DFT results

At the r²SCAN+U level, Ni3Mn2Nb(PO4)6 (P1) shows a net magnetization of 0.36 Bohr magnetons per atom.
At the r²SCAN+U level, Rb2NiO2 (I4/mmm, no. 139) shows a molecular-field ordering temperature of 8.2 K, a Curie–Weiss temperature of -22 K, a magnon band width of 2.1 meV and a maximum spin-wave velocity of 0.54 km/s.